Computed values

Ga5RuSc (space group P4/mmm) was studied in HISS, where its cell volume equals 117.1 Å³, its number of formula units Z equals 1 and its volume per atom equals 16.72 Å³. Cs2Ag2PuTe4 (space group C2/m) was studied in r²SCAN+rVV10, where its unit-cell volume (Z = 2) equals 630.7 Å³ and its volume per atom equals 35.04 Å³. Ag5O4SbSe (space group P4/nmm) was studied in PBEsol, where its volume of the conventional unit cell (22 atoms) equals 366.1 Å³. AlCa2Li (space group Fm-3m) was studied in PBEsol, where its unit cell volume (Z = 4) equals 426.8 Å³. Within PBEsol, AgCo2Ni (space group P21/m) is found to have a conventional cell volume of 96.53 Å³, a number of atoms in the cell of 8 and a volume per atom of 12.07 Å³. Within HISS, rosiaite-type MnO6Sb2 is found to have a unit-cell volume (Z = 1) of 108.1 Å³. TiTaWMo (space group Cmm2) was studied in r2SCAN, where its cell volume V (8 atoms) equals 130.7 Å³. Cs3NaCd2F9 (space group P-3m1) was studied in r2SCAN, where its unit-cell volume equals 265.7 Å³, its number of formula units Z equals 1 and its volume per atom equals 17.71 Å³. Within SOGGA, BaRh3Sn2 (space group P6/mmm) is found to have a unit cell volume (6 atoms) of 121.6 Å³. LaN2OTa (space group Pmc21) was studied in PBEsol, where its volume of the conventional unit cell (Z = 2) equals 130.8 Å³ and its volume per atom equals 13.08 Å³. MnO (space group P42/mnm) was studied in r²SCAN+U, where its unit cell volume (8 atoms) equals 111.4 Å³. CaLa2Zn3 (space group P4/mmm) was studied in PBEsol, where its conventional cell volume (Z = 1) equals 148.4 Å³. Ga6O (space group R-3m) was studied in r2SCAN, where its unit cell volume (hexagonal axes) equals 857.0 Å³, its number of formula units Z equals 6 and its volume per atom equals 20.40 Å³. Cu4Mg2PtRh (space group I4/mmm) was studied in PBEsol, where its unit cell volume (16 atoms) equals 211.9 Å³. CsMnO4 (space group F-43m) was studied in r²SCAN+U, where its unit-cell volume equals 497.0 Å³ and its number of formula units Z equals 4. AlCaRhZr (space group F-43m) was studied in PBEsol, where its unit cell volume equals 285.6 Å³, its number of formula units Z equals 4 and its volume per atom equals 17.85 Å³. Within r2SCAN, MnRhNiSn (space group F-43m) is found to have a unit-cell volume (Z = 4) of 235.1 Å³ and a volume per atom of 14.69 Å³. Pb3Se3SnTe (space group Amm2) was studied in GFN1-xTB (tight binding), where its unit cell volume equals 414.4 Å³ and its number of atoms in the cell equals 16. spinel CdS4Sc2 was studied in r2SCAN, where its cell volume V (Z = 8) equals 1250 Å³ and its volume per atom equals 22.33 Å³. Within PET-OMat-S (machine-learned potential), Ni7PtSn8 (space group P-3m1) is found to have a volume of the unit cell of 286.8 Å³ and a number of atoms in the cell of 16. CoNi15Zn4 (space group P4/mmm) was studied in r2SCAN, where its volume of the conventional unit cell (20 atoms) equals 218.6 Å³. NiPtSi2 (space group Pmc21) was studied in r2SCAN, where its volume of the conventional unit cell (8 atoms) equals 107.6 Å³. Within PBEsol, orthorhombic CuO2Sr is found to have a unit cell volume (Z = 4) of 224.2 Å³. Within LDA, GaNbPt (space group F-43m) is found to have a volume of the unit cell (Z = 4) of 211.1 Å³. ClP2S4Sc (space group P4/mmm) was studied in r2SCAN, where its unit cell volume (Z = 1) equals 178.9 Å³. Within PBEsol, MnCu2B4 (space group Immm) is found to have a conventional cell volume of 114.9 Å³ and a number of atoms in the cell of 14. Within PET-MAD-S 1.6 (machine-learned potential), BaLi2Pd (space group R-3m) is found to have a unit-cell volume (hexagonal axes) of 292.8 Å³ and a number of formula units Z of 3. PtGeS (space group Pca21) was studied in PBEsol, where its unit-cell volume equals 201.5 Å³, its number of formula units Z equals 4 and its volume per atom equals 16.79 Å³. Within HISS, IrGe4 (space group P3121) is found to have a cell volume V (Z = 3) of 256.7 Å³. Within r²SCAN+D3(BJ), NaCl-type SZn is found to have a volume of the unit cell (8 atoms) of 127.3 Å³. BaLi6Pd (space group Immm) was studied in r2SCAN, where its conventional cell volume equals 379.8 Å³ and its number of formula units Z equals 2. Within PBE, K5LiSe3 (space group P-62m) is found to have a unit cell volume of 325.0 Å³, a number of atoms in the cell of 9 and a volume per atom of 36.11 Å³.